Calculated properties

CrB-type BaPb
functional: PET-OMAD-S (machine-learned potential)
wavenumber of the lowest-lying optical phonon at the Brillouin zone centre (negative if imaginary): 34.44 cm^-1
α_V/3 (300 K): 26.98 ppm/K
mode-averaged Grüneisen parameter at room temperature: 1.736
isobaric heat capacity C_p at room temperature: 51.56 J/(mol K)
entropy at 298.15 K: 114.78 J/(mol K)

Ca1 Pb3 Se4 (space group Pm-3m)
functional: PBEsol
α_V/3 (300 K): 17.45 ppm/K
mode-averaged Grüneisen parameter at room temperature: 1.931
isobaric heat capacity C_p at room temperature: 201.44 J/(mol K)
entropy at 298.15 K: 375.20 J/(mol K)

Ge3 Hf5 Si1 (space group P63/mcm)
functional: a learned potential, harmonic, on a structure that the potential relaxed and DFT didn't
upper-to-lower edge frequency ratio of the lowest phonon band gap (machine-learning potential, 1 if no gap): 1.46
E_ZP (ML potential): 30.9 meV atom⁻¹
S_vib (298 K, MLIP): 308.7 J/(mol K)

Hf6 Os1 Sb2 (space group P-62m)
functional: PBEsol, quasi-harmonic to first order, at constant pressure
isobaric heat capacity C_p at room temperature (PBEsol): 225.9 J/(mol K)

In1 Pd2 Rh2 Tb3 (space group P4/mmm)
functional: a learned potential, quasi-harmonic to first order, at constant pressure, on a structure that the potential relaxed and DFT didn't
C_p at room temperature (MLIP): 199.2 J/(mol K)

B1 H4 Tl1 (space group P42/nmc)
functional: a learned potential, harmonic, on a structure that the potential relaxed and DFT didn't
upper-to-lower edge frequency ratio of the lowest phonon band gap (machine-learning potential, 1 if no gap): 2.65
E_ZP (ML potential): 180.0 meV atom⁻¹
S_vib (298 K, MLIP): 93.0 J/(mol K)

NaLi7Se4 (space group P-43m)
functional: PBEsol
α_V/3 (300 K): 24.37 ppm/K
mode-averaged Grüneisen parameter at room temperature: 1.249
isobaric heat capacity C_p at room temperature: 273.5 J/(mol K)
entropy at 298.15 K: 324.4 J/(mol K)

Ca2 N1 (space group R-3m)
functional: PET-OMAD-S (machine-learned potential)
wavenumber of the lowest-lying optical phonon at the Brillouin zone centre (negative if imaginary): 178.2 cm^-1
α_V/3 (300 K): 4.829 ppm/K
mode-averaged Grüneisen parameter at room temperature: 0.080
isobaric heat capacity C_p at room temperature: 65.67 J/(mol K)
entropy at 298.15 K: 73.23 J/(mol K)

Fe2 Ge2 Y1 (space group I4/mmm), double counting: fixed, kelvin: 600
functional: PBEsol+DMFT at 600 K with a fixed double counting, paramagnetic
energy gap from paramagnetic DMFT: 0.0 eV
DMFT mass enhancement 1/Z: 3.4
DMFT electronic specific heat coefficient per formula unit: 57.8 mJ/(mol K²)
long-lived local magnetic moment (DMFT): 1.6 μB
DMFT local moment μ_loc (instantaneous): 2.24 μB
lab value: Fe2 Ge2 Y1 (ThCr2Si2 type, I4/mmm): band gap 0 eV (a metal, no gap), Sommerfeld coefficient 100 mJ/(mol K²) (heat capacity)

Li4HgP2 (space group R3m)
functional: PBEsol, quasi-harmonic to first order, at constant pressure, with the electrons' part, if any
isobaric heat capacity C_p at room temperature (PBEsol): 158.9 J/(mol K)

zinc-blende ZnS (space group F-43m)
functional: PBEsol
α_V/3 (300 K): 6.718 ppm/K
mode-averaged Grüneisen parameter at room temperature: 0.825
isobaric heat capacity C_p at room temperature: 45.18 J/(mol K)
entropy at 298.15 K: 58.56 J/(mol K)
lab value: linear thermal expansion coefficient 6.6 10⁻⁶/K (zinc blende, 298 K), Grüneisen parameter -0.14 (zincblende, low-temperature limit, from thermal expansion), heat capacity 45.8 J/(mol K) (cubic, 300 K), standard entropy 57.7 J/(mol K) (sphalerite, 298.15 K)

Pd3Ga (space group I4/mcm)
functional: a learned potential, quasi-harmonic to first order, at constant pressure, on a structure that the potential relaxed and DFT didn't
C_p at room temperature (MLIP): 97.6 J/(mol K)

WNiB2 (space group Pmma)
functional: r2SCAN, harmonic, at constant volume
C_v (r2SCAN, harmonic, T = 298 K): 74.4 J/(mol K)

C4 Hf3 Nb1 (space group Pm-3m)
functional: PET-OMAD-S (machine-learned potential)
α_V/3 (300 K): 6.245 ppm/K
mode-averaged Grüneisen parameter at room temperature: 1.757
isobaric heat capacity C_p at room temperature: 152.88 J/(mol K)
entropy at 298.15 K: 156.88 J/(mol K)

Lu1 Rb1 S2 (space group R-3m)
functional: PBEsol
wavenumber of the lowest-lying optical phonon at the Brillouin zone centre (negative if imaginary): 71.95 cm^-1
α_V/3 (300 K): 14.18 ppm/K
linear thermal expansion coefficient perpendicular to the c axis at room temperature: 12.10 ppm/K
linear thermal expansivity along c at room temperature: 18.36 ppm/K
mode-averaged Grüneisen parameter at room temperature: 1.340
isobaric heat capacity C_p at room temperature: 95.72 J/(mol K)

O3-NaTiO2
functional: PBEsol
wavenumber of the lowest-lying optical phonon at the Brillouin zone centre (negative if imaginary): 192.5 cm^-1
α_V/3 (300 K): 13.30 ppm/K
linear thermal expansion coefficient perpendicular to the c axis at room temperature: 11.78 ppm/K
linear thermal expansivity along c at room temperature: 16.33 ppm/K
mode-averaged Grüneisen parameter at room temperature: 1.613
isobaric heat capacity C_p at room temperature: 84.28 J/(mol K)

F5 H3 Mg4 (space group Imm2)
functional: PBEsol
average ε_∞: 2.459
α_V/3 (300 K): 9.445 ppm/K
mode-averaged Grüneisen parameter at room temperature: 0.800
isobaric heat capacity C_p at room temperature: 205.0 J/(mol K)
entropy at 298.15 K: 192.1 J/(mol K)
long-wavelength index of refraction (isotropic average): 1.568

As1 Ga1 P1 Tl1 (space group R3m)
functional: PET-OMAD-S (machine-learned potential)
entropy at 298.15 K: 144.24 J/(mol K)

YRu (space group Pm-3m)
functional: a learned potential, harmonic, at constant volume, on a structure that the potential relaxed and DFT didn't
harmonic vibrational heat capacity at T = 298 K using a machine-learning force field (MLFF): 48.0 J/(mol K)

InAlP2 (space group P-4m2)
functional: PET-OMAD-S (machine-learned potential)
wavenumber of the lowest-lying optical phonon at the Brillouin zone centre (negative if imaginary): 88.70 cm^-1
α_V/3 (300 K): 3.232 ppm/K
mode-averaged Grüneisen parameter at room temperature: 0.449
isobaric heat capacity C_p at room temperature: 87.16 J/(mol K)
entropy at 298.15 K: 109.40 J/(mol K)

Ag3 Rb3 Sb6 Sn14 (space group Pm-3), element: Rb
functional: r2SCAN+rVV10, harmonic, at constant volume
C_v (r2SCAN, harmonic, T = 298 K): 632 J/(mol K)

Cd1 F8 Pb3 (space group Pm-3m)
functional: PBEsol
average ε_∞: 3.347
α_V/3 (300 K): 24.13 ppm/K
mode-averaged Grüneisen parameter at room temperature: 2.514
isobaric heat capacity C_p at room temperature: 295.4 J/(mol K)
entropy at 298.15 K: 415.2 J/(mol K)
long-wavelength index of refraction (isotropic average): 1.829

L10 AuCu (space group P4/mmm)
functional: PET-OMAD-S (machine-learned potential)
wavenumber of the lowest-lying optical phonon at the Brillouin zone centre (negative if imaginary): 145.4 cm^-1
α_V/3 (300 K): 16.97 ppm/K
mode-averaged Grüneisen parameter at room temperature: 2.774
isobaric heat capacity C_p at room temperature: 50.32 J/(mol K)
entropy at 298.15 K: 81.38 J/(mol K)
lab value: AuCu (phase not stated): heat capacity 11.9 cal/(mol K) (298.15 K), standard entropy 19.1 cal/(mol K) (298.15 K); AuCu (ordered, face-centred tetragonal, P4/mmm): linear thermal expansion coefficient 13.3 10⁻⁶/K (293 K)

P (space group R-3m)
functional: r2SCAN+rVV10, harmonic
r2SCAN first phonon gap ω_top/ω_bottom (no gap = 1): 1
zero-point energy E_ZP from r2SCAN phonons: 48.1 meV atom⁻¹
vibrational entropy S_vib at 298 K (r2SCAN): 23.0 J/(mol K)
C_v (r2SCAN, harmonic, T = 298 K): 21.7 J/(mol K)
lab value: P (I-43m): standard entropy 41.1 J/(mol K) (solid of P4 molecules); P (phase not stated): heat capacity 23.8 J/(mol K) (300 K)